compound & symmetry & method & result \\
\hline
CrMoO3 & P2/c, monoclinic & r2SCAN+U & unit cell volume (20 atoms) 217.0 Å³ \\
Zr3BeC3 & R3m, rhombohedral & r²SCAN & unit cell volume (hexagonal axes, Z = 3) 251.8 Å³ \\
BaSeS & Cmcm, orthorhombic & HSE06+D3 & unit cell volume 365.8 Å³; number of atoms in the cell 12; volume per atom 30.48 Å³ \\
CsCdYF6 & P312 & BEEF-vdW & volume of the unit cell 208.0 Å³; number of formula units Z 1 \\
Zr3Au2Zn4 & C2/m, monoclinic & r²SCAN & unit cell volume 312.7 Å³; number of atoms in the cell 18 \\
Ni2In & Fd-3m, cubic & PET-OMat-S (machine-learned potential) & unit cell volume 335.9 Å³; number of atoms in the cell 24 \\
Fe8Pt4Sn4Si & I4/m & GGA-PBE & unit cell volume (34 atoms) 521.6 Å³ \\
CoCuSbAs & P3m1 & GGA-PBE & unit cell volume (Z = 1) 68.52 Å³ \\